Within r²SCAN, Ba₃AlO₄ (I4/mcm, No. 140) is found to have a conventional cell volume of 594.6 Å³ and a number of atoms in the cell of 32. Within r²SCAN, TiO₂ (C2/c, No. 15) is found to have a conventional cell volume of 504.7 Å³ and a number of formula units Z of 12. TeMoO₆ (Amm2, No. 38) was studied in rev-vdW-DF2, where its conventional cell volume equals 194.5 Å³ and its number of formula units Z equals 2. Within r²SCAN, Sc₃GaO₆ (Ia-3, No. 206) is found to have a conventional cell volume (80 atoms) of 912.8 Å³. Ti4Ni4Ge7 (I4/mmm) was studied in r²SCAN, where its conventional cell volume (Z = 4) equals 838.2 Å³. In3Al3P4As2 (Cm) was studied in PBE, where its conventional cell volume (24 atoms) equals 588.6 Å³. Ho2Ni2Pb (Cmmm) was studied in r²SCAN, where its conventional cell volume (10 atoms) equals 203.1 Å³. Within r²SCAN+U, Ba2Fe2O5 (Cmcm) is found to have a conventional cell volume (Z = 4) of 553.0 Å³. Within HSE12s+SOC, TaGe (P-6m2, No. 187) is found to have a conventional cell volume of 33.39 Å³ and a number of formula units Z of 1. AuHgCd (I4mm, No. 107) was studied in r²SCAN+rVV10, where its conventional cell volume equals 119.6 Å³ and its number of formula units Z equals 2. Within HSE06, Hg₈Cd₇SnO₁₆ (C2/m, No. 12) is found to have a conventional cell volume of 1054 Å³ and a number of atoms in the cell of 64. Within r²SCAN, AuIn (P63/mmc) is found to have a conventional cell volume (4 atoms) of 89.48 Å³.